DFT results

DFT (r2SCAN) gives TiNi5 (Cmmm) a compression modulus of 217 GPa.
DFT (r2SCAN) predicts that Ca2Pd4InAs3 (P-4m2) has a compression modulus of 96 GPa.